Calculations on AlGa4Ir (I4/mcm, no. 140) with r2SCAN meta-GGA yield a unit cell volume (24 atoms) of 398.4 Å³ and a volume per atom of 16.60 Å³.
Calculations on CdGeO2 (P4/nmm, no. 129) with rev-vdW-DF2 yield a unit cell volume (8 atoms) of 118.7 Å³.
Calculations on AlIn3P3As (Amm2, no. 38) with r2SCAN meta-GGA yield a volume of the conventional unit cell of 399.6 Å³ and a number of formula units Z of 2.
Calculations on AlMg2Li (Fm-3m, no. 225) with r2SCAN meta-GGA yield a cell volume V of 306.4 Å³, a number of atoms in the cell of 16 and a volume per atom of 19.15 Å³.
With MACE-MPA-0 (machine-learned potential), we obtain for Ga2Zr2La (I4/mmm, no. 139) a unit cell volume of 240.3 Å³ and a number of formula units Z of 2.
Calculations on CaPtPdGe2 (I-4m2) with DFT (PBEsol) yield a unit cell volume (10 atoms) of 185.2 Å³.
Calculations on B4AsN3 (P-43m, no. 215) with DFT (PBEsol) yield a unit cell volume of 61.51 Å³ and a number of formula units Z of 1.
With r2SCAN meta-GGA, we obtain for NbTa3N5 (Cm, no. 8) a cell volume of 202.3 Å³ and a number of formula units Z of 2.
Calculations on VTaN2 (P3m1, no. 156) with SevenNet-0 (machine-learned potential) yield a conventional cell volume (Z = 3) of 138.2 Å³.
With r2SCAN meta-GGA, we obtain for FeO2H2Cl (P-421m, no. 113) a conventional cell volume of 158.0 Å³ and a number of formula units Z of 2.
Calculations on TiGe (P213, no. 198) with DFT (PBEsol) yield a cell volume V of 127.2 Å³ and a number of formula units Z of 4.
Calculations on NbTm2TbO7 (Cm, no. 8) with DFT (PBE) yield a conventional cell volume (Z = 2) of 291.9 Å³.
Calculations on Mg3Zn3S4Te2 (P3m1) with AM05 yield a volume of the conventional unit cell (Z = 1) of 289.2 Å³ and a volume per atom of 24.10 Å³.
Calculations on YKSiS4 (P21, no. 4) with r²SCAN+rVV10 yield a unit cell volume (Z = 2) of 338.0 Å³.
With r²SCAN+rVV10, we obtain for ZnSnSeTe (R3m, no. 160) a cell volume (hexagonal axes) of 702.5 Å³ and a number of formula units Z of 6.
With DFT (PBE), we obtain for C5Ge2Si5 (Pmm2, no. 25) a unit cell volume of 150.2 Å³ and a number of atoms in the cell of 12.
Calculations on barium iridate (BaIrO3) (Pm-3m, no. 221) with r2SCAN meta-GGA yield a unit-cell volume of 65.30 Å³, a number of atoms in the cell of 5 and a volume per atom of 13.06 Å³.
With r2SCAN meta-GGA, we obtain for BeZnSi2N4 (Pna21, no. 33) a unit cell volume (Z = 4) of 297.0 Å³.
With BEEF-vdW, we obtain for W3MoSi2 (Fmm2) a conventional cell volume (24 atoms) of 351.8 Å³ and a volume per atom of 14.66 Å³.
Calculations on FeCo2Ga3 (P4/mmm) with DFT (PBEsol) yield a conventional cell volume of 68.96 Å³ and a number of formula units Z of 1.
With HSE06 hybrid DFT, we obtain for Zn3Hg2MgCaS7 (Cm, no. 8) a unit cell volume of 653.6 Å³ and a number of formula units Z of 2.
Calculations on ZnCsSb2 (P21/c, no. 14) with r2SCAN meta-GGA yield a conventional cell volume of 601.9 Å³, a number of atoms in the cell of 16 and a volume per atom of 37.62 Å³.
Calculations on In5PAs3Sb (Cm) with PBE+D3(BJ) yield a unit cell volume of 588.3 Å³ and a number of formula units Z of 2.
With DFT (PBEsol), we obtain for PbSn2HgTe4 (P2/m) a volume of the unit cell of 244.6 Å³ and a number of formula units Z of 1.
With DFT-LDA, we obtain for ordered In0.375Ga0.5Al0.125As (Pm, no. 6) a cell volume (16 atoms) of 387.2 Å³.
Calculations on WCr2CuO8 (Cmmm, no. 65) with r²SCAN+U yield a volume of the unit cell of 245.5 Å³ and a number of formula units Z of 2.
Calculations on Nb3In (Pm-3n) with PET-MAD-S 1.6 (machine-learned potential) yield a conventional cell volume of 150.5 Å³ and a number of formula units Z of 2.
Calculations on Hf2S (P63/mmc) with r²SCAN-L yield a unit cell volume of 115.9 Å³ and a number of formula units Z of 2.
Calculations on Sc2RhPd5 (Pbam) with r2SCAN meta-GGA yield a unit cell volume of 248.6 Å³ and a number of atoms in the cell of 16.
Calculations on ordered Sn0.25Ge0.5Si0.25O2 (P-1, no. 2) with WC yield a unit cell volume of 118.6 Å³ and a number of atoms in the cell of 12.
With rigid-ion Morse (force field), we obtain for cobalt ferrite (CoFe2O4) (Fd-3m, no. 227) a volume of the conventional unit cell of 577.2 Å³, a number of atoms in the cell of 56 and a volume per atom of 10.31 Å³.
Calculations on Al4Rh3Ni (P4/mmm, no. 123) with r2SCAN meta-GGA yield a cell volume of 102.9 Å³ and a number of atoms in the cell of 8.